First-principles data

Calculations on orthorhombic LuThPd2 [Amm2, No. 38] with DFT-r2SCAN yield a D(EF) of 0.76 per eV per atom. Calculations on tetragonal Ag2ZnPbSe4 [I-42m, No. 121] (P = 3 GPa) with DFT-r2SCAN yield a calculated electronic band gap of 0.0 eV.